Q: What does PBE0 give for Tl3PaF8 (Pm-3m)?
A: The computed energy band gap is 5.31 eV.

Q: What does rSCAN give for Al$_{3}$PAs$_{2}$ (Imm2) ((001) biaxial strain, ε = +1.5%)?
A: The computed energy band gap is 1.66 eV.

Task: estimate the DFT (r2SCAN) result for Mg4ZnGa5 (P4/mmm).
Answer: computed energy band gap 0.00 eV

Q: What does hybrid DFT (HSE06) give for W$_{2}$CeBaN$_{6}$ (Amm2)?
A: The computed energy band gap is 0.71 eV.